Crystal & Symmetry & System & Theory & Remark & Result & experiment \\
\hline
Nb1 Sb1 Ti1 & P4/nmm & - & DFT (r2SCAN) & - & density 7.661 g cm⁻³; nearest-neighbor distance averaged over all atoms 2.783 Å; unit cell dimension a 3.874 Å; lattice constant c 7.582 Å; average distance from the Nb site to its 5 nearest neighbors 2.834 Å & - \\
O4 Ra1 Zn3 & P3$_{1}$21 & - & r²SCAN+rVV10 & - & density 7.14 g cm⁻³; energy above the convex hull of competing phases 58 meV/atom; atomisation energy per atom 4.15 eV/atom & - \\
As1 C2 Sb1 Ti4 & P$\bar{6}$m2 & - & DFT (r2SCAN) & - & density 6.079 g cm⁻³; nearest-neighbor distance averaged over all atoms 2.310 Å; unit cell dimension a 3.222 Å; lattice constant c 12.53 Å; average distance from the Ti site to its 3 nearest neighbors 2.168 Å & - \\
HgZn2Se3 & I-4m2 & - & r²SCAN+rVV10 & - & density 6.43 g cm⁻³; energy above the convex hull of competing phases 22 meV/atom; atomisation energy per atom 2.65 eV/atom & - \\
La$_{3}$Ir$_{0.5}$Nb$_{0.5}$O$_{7}$ & Cmcm & disordered solid solution & DFT (r2SCAN) & - & density 6.84 g cm⁻³; (V − V$_{Vegard}$)/V$_{Vegard}$ 0.5 % & - \\
amorphous Ge13Si10Se77 & - & - & a learned potential & - & density 3.696 g cm⁻³; total atomic number density 30.470 atoms/nm³; average CN 2.462 & - \\
D03 Fe$_{3}$Si & - & - & DFT (r2SCAN) & - & density 7.31 g cm⁻³; energy above the convex hull of competing phases 15 meV/atom; atomisation energy per atom 4.87 eV/atom; electronic density of states at the Fermi level N(E$_{F}$) 0.69 per eV per atom & density 7.25 g/cm³ (D0_3, from lattice parameters) \\
Ba9 In4 & I4/m & - & DFT (r2SCAN) & - & density 4.71 g cm⁻³; energy above the convex hull of competing phases 14 meV/atom; atomisation energy per atom 2.55 eV/atom; electronic density of states at the Fermi level N(E$_{F}$) 1.28 per eV per atom & - \\
amorphous Ti49W33Zr18 & - & - & DFT (r2SCAN) & a learned potential made the glass & density 9.341 g cm⁻³; mean coordination number (MCN) 12.5; mean bond distance 2.949 Å; formation energy per atom 0.179 eV/atom & - \\
B4 Sc2 Tl2 Zr1 & P$\bar{3}$m1 & - & DFT (r2SCAN) & - & density 7.94 g cm⁻³; energy above the convex hull of competing phases 77 meV/atom; atomisation energy per atom 5.40 eV/atom; electronic density of states at the Fermi level N(E$_{F}$) 0.44 per eV per atom & - \\
glassy PbTaO$_{x}$ (Pb:Ta = 50:50) & - & - & r²SCAN+rVV10 & a learned potential made the glass & density 7.98 g cm⁻³ & - \\
Ga3 Pt2 Si1 & Pn$\bar{3}$m & - & DFT (r2SCAN) & - & density 10.26 g cm⁻³; energy above the convex hull of competing phases 12 meV/atom; atomisation energy per atom 4.68 eV/atom; electronic density of states at the Fermi level N(E$_{F}$) 0.36 per eV per atom & - \\